First-principles data

- tetragonal V₂PdPt (No. 123): DFT (r2SCAN) ΔEf -0.44 eV atom⁻¹